r2SCAN+DMFT on the frontier bands at 600 K, paramagnetic predicts that SmNiO3 (Pnma) (bands: r2scan, kelvin: 600) (remark: 4f levels left out; 4f moments left out) has a paramagnetic gap from DMFT on the frontier bands of 0.0 eV and a long-time local moment mz (frontier-band DMFT, PM phase) of 0.4 Bohr magnetons.